Calculated properties

At the HSE06 level, PrAgPb [P63mc] (remark: not the ground state) shows a total magnetic moment of 2.28 μB/formula unit.

At the r²SCAN+rVV10 level, TiClF3 [No. 176] shows a total spin moment of 0.00 μB per formula unit.

At the r2SCAN level, Ir4InSb12 [Im-3] shows a net moment per formula unit of 0.00 μB.

At the r²SCAN+U+rVV10 level, RbMnSbI6 [No. 149] shows a total spin moment per formula unit of 0.00 μB.

At the r²SCAN+U level, K3Fe2F7 [No. 139] shows a magnetic moment per formula unit of 0.00 μB.

According to BLYP, Ir7Co [No. 225] has a total magnetic moment of 1.16 μB/formula unit.

According to r²SCAN+rVV10, LiBiO2 [R-3m] has a magnetic moment of 0.00 μB/formula unit.

According to r2SCAN, CeIn3 [No. 221] has a total spin moment of 0.00 μB/formula unit.

At the PBEsol level, NbReS4 [No. 164] shows a net moment of 0.22 μB/formula unit.

At the PBEsol level, Pt2Ni9Ge [No. 123] shows a magnetic moment per formula unit of 3.79 μB.

At the r2SCAN level, YAuRu2O6 [No. 14] shows a net magnetic moment of 0.00 μB/formula unit.

According to r2SCAN, BiRuO4 [C2/c] has a net magnetic moment of 0.00 μB/formula unit.

At the r2SCAN level, olivine-type Mg2SiS4 [No. 62] shows a net magnetic moment per formula unit of 0.00 μB.

According to r²SCAN+rVV10, Ba2Rh3Bi4 [No. 69] has a magnetic moment of 0.78 μB/formula unit.

At the r2SCAN level, Rb4RuF6 [No. 167] shows a net moment of 0.00 μB per formula unit.

According to r²SCAN+rVV10, Sc5AsSe5 [No. 12] has a magnetic moment of 0.00 μB per formula unit.

At the PBE level, MnFePtNi [No. 47] (remark: another spin order may be lower) shows a total spin moment of 7.25 μB per formula unit.

At the r2SCAN level, Ba4CoTaO8 [Cmmm] shows a net magnetic moment of 0.00 μB per formula unit.

At the r²SCAN+U level, Ag3Ni2F7 [Immm] shows a net magnetic moment of 0.00 μB/formula unit.

At the r2SCAN level, Dy3OsSi3 [No. 12] (remark: 4f moments left out; the magnetic order is undecided) shows a magnetic moment of 0.46 μB per formula unit.

At the r²SCAN+rVV10 level, Li7BiS2 [No. 92] shows a magnetic moment of 0.00 μB per formula unit.

According to r2SCAN, BaZn4O5 [Pmn21] has a total magnetic moment per formula unit of 0.00 μB.

At the r2SCAN level, Hf2CdN [No. 63] shows a total spin moment of 0.00 μB/formula unit.

At the r2SCAN level, FeCo2Ga3 [No. 123] (remark: doubtful: it relaxed to a cell whose proportions differ from the given one's by over 8%; other calculations of this phase find no net moment) shows a total spin moment per formula unit of 2.05 μB.

According to r²SCAN+rVV10, gamma-LiFeO2 [No. 141] (remark: other calculations of this phase find no net moment) has a magnetic moment of 4.97 μB/formula unit.

At the HSE06 level, TiMnTe4 [No. 12] shows a magnetic moment per formula unit of 3.32 μB.

According to r2SCAN, KBaTaS4 [No. 82] has a total magnetic moment of 0.00 μB per formula unit.

At the r2SCAN level, KNiCl3 [No. 148] shows a magnetic moment per formula unit of 2.0 μB.

At the HSE06 level, RbCo2F6 [No. 216] shows a magnetic moment of 0.00 μB/formula unit.

At the r2SCAN level, Ni7PdGe8 [P-1] shows a net moment of 0.00 μB/formula unit.

According to HSE06, Pb2MgF6 [No. 164] has a net magnetic moment of 0.00 μB/formula unit.

According to r2SCAN, LuZnAsO [No. 129] has a magnetic moment per formula unit of 0.00 μB.